When NbNi2Pt2 (C2/c) is calculated with r²SCAN, the energy above hull (E_hull) is 108 meV per atom, the atomization energy per atom is 5.83 eV/atom, the N(E_F) is 0.83 per eV per atom, the bare Sommerfeld coefficient is 9.80 mJ/(mol K²), the density is 14.47 g cm⁻³ and the formation enthalpy with spin-orbit coupling is -0.407 eV/atom.